DFT-r2SCAN gives monoclinic MgSiO₃ (magnesium metasilicate) (space group P2₁/c) a unit-cell volume (Z = 4) of 220.4 Å³.